[LDA] ordered In₀.₇₅Al₀.₂₅As₀.₅Sb₀.₅ (P3m1, #156): lowest optical phonon at the zone centre (negative if imaginary) = 27.38 cm⁻¹
[r2SCAN+D3(BJ)] TiTa₂V₃N₆ (titanium tantalum vanadium nitride) (P3m1, #156), in the unit cell of TiTa₂Nb₃N₆: net magnetic moment = 0.1 μB/atom
[r2SCAN] Y5In2As (I4/mcm): interband ε2 (3 eV) = 11, interband ε2 (5 eV) = 7.5
[r2SCAN] Ba₂Sn₃S₈ (barium tin sulfide) (C2/m, #12), (3 1 1̄) face (remark: perhaps lowered by a distortion): surface energy = 0.4 J/m2
[HSE06] ordered GeSe₀.₅S₁.₅ (Cm, #8), (4 0 1̄) face, S-terminated, with S beneath, from the bulk band edges: surface ionization energy = 7.1 eV
[HSE06 + SOC] GaSb/In₀.₆₈₇₅Al₀.₃₁₂₅As₀.₈₇₅Sb₀.₁₂₅ heterojunction (substrate: In₀.₇₅Al₀.₂₅As(001)): electron barrier from the first layer into the second = -0.632 eV, hole barrier from the first layer into the second = 0.699 eV, computed first layer's gap = 0.687 eV, computed second layer's gap = 0.754 eV
[r2SCAN] K₂PdS₂ (potassium palladium sulfide) (Immm, #71), (0 1 0) face, S-terminated, with K₂Pd beneath: computed gap at face = 0.37 eV
[SCAN+rVV10] rock-salt tin monoselenide (Fm3̄m, #225), Nb(Sn), 6.25% Nb doping: net spin moment of the cell = 3 μB, largest spin moment on one atom = 1.942 μB
[PBEsol] ScIn intermetallic (P4/mmm, #123): density of states within about 0.4 eV of the Fermi level = 0.866 states/eV per atom
[r2SCAN with HSE06 band edges] amorphous HfO₂–crystalline Ir₃Ta interface (remark: a learned potential made the glass; doubtful): hole barrier = 3.417 eV
[rVV10] Fe₃Pd₄Ni intermetallic (I4/mmm, #139): volume = 14 Å³/atom
[PET-MAD-S 1.6 (machine-learned potential)] AgBi₂ClSe₃ (P2₁/m, #11), (0 1 0) face, 8.2 Å thick film: surface energy = 0.3 J/m2
[HSE06] silicon-I, Ga(Si)–V(Si) complex (remark: shallow levels aren't counted): highest stable charge = 1 e, lowest stable charge = -1 e
[r2SCAN] Sm₃BiO₇ (samarium bismuth oxide) (Cmcm, #63): electron mass (along b) = 0.67 m_e, electron mass (along a) = 0.69 m_e, electron mass (along c) = 0.78 m_e
[r2SCAN+rVV10] C₁₇H₁₅BrOS (P2₁, #4): mean Bader charge (C) = 0.02 e, mean Bader charge (H) = 0.05 e, mean Bader charge (O) = -1.15 e, mean Bader charge (S) = 0.10 e, mean Bader charge (Br) = -0.09 e
[r2SCAN+rVV10] Tl3La3ZrS8 (R-3m): nearest neighbours (Zr–S) = 2.61 Å, nearest neighbours (La–S) = 2.85 Å, nearest neighbours (Tl–S) = 3.21 Å
[r2SCAN+U ΔSCF, scaled to measurement] Ba₂YAlO₅ (barium yttrium aluminum oxide) (P2₁/m, #11): estimated energy of Ce³⁺'s lowest 4f-5d absorption = 2.83 eV
[SevenNet-l3i5 (machine-learned potential)] Pb2CdSnTe4 (R3m), +2% uniaxial strain along [0001]: lowest optical phonon at the zone centre (negative if imaginary) = 22.92 cm⁻¹
[r2SCAN] Sr₂In₃Ge (strontium indium germanide) (Pmm2, #25): plasma frequency = 3.27 eV, rms Fermi velocity = 5.92 ×10⁵ m/s, resistivity times mean free path = 28.6 ×10⁻¹⁶ Ω m², lowest plasma frequency = 2.77 eV, highest plasma frequency = 3.56 eV, resistivity times mean free path along best axis = 25.1 ×10⁻¹⁶ Ω m²
[r2SCAN] Er₅Co₂Te₂ (erbium cobalt telluride) (Cmcm, #63): field gradient Vzz (Te) = -5.57 ×10²¹ V/m², field gradient's asymmetry (Te) = 0.99
[r2SCAN] Nb₅V₂ intermetallic (R3̄m, #166): resistivity from phonons at 300 K (in the basal plane) = 41.40 μΩ cm, resistivity from phonons at 300 K (along c) = 39.00 μΩ cm, electron-phonon coupling constant λ = 1.331, electrons' mean free path at 300 K = 1.745 nm
[r2SCAN] AlTaO₄ (aluminum tantalate) (I4₁md, #109), small hole polaron: trapping energy = 0.43 eV, level above valence band = 1.90 eV, distortion energy = 1.47 eV, hopping barrier = 0.31 eV
[r2SCAN] As₄Hf₂Ni₂Pd₂Ti (Pm, #6), at 600 kelvin: median free path (heat carriers) = 29 nm, median speed (heat carriers) = 2.4 km/s, median lifetime (heat carriers) = 9.6 ps
[r2SCAN] Au₆Zn₂In intermetallic (C2/m, #12): plasma frequency = 7.00 eV, rms Fermi velocity = 10.9 ×10⁵ m/s, resistivity times mean free path = 11.5 ×10⁻¹⁶ Ω m², lowest plasma frequency = 6.24 eV, highest plasma frequency = 7.51 eV, resistivity times mean free path along best axis = 10.4 ×10⁻¹⁶ Ω m²